First-principles data

formula	space group	method	result
CoNi4Pt7	P-1, triclinic	r²SCAN	site moments (Co) 2.17 μB
RbNpV2O8	C2/m, monoclinic	r²SCAN	site moments (Np) 1.77 μB
CaCoZnGa2	P4/mmm, tetragonal	r²SCAN	site moments (Ca) 0.10 μB; site moments (Co) 0.88 μB
Ag4NiTeO6	P-1	r²SCAN+U	site moments (Ni) 1.68 μB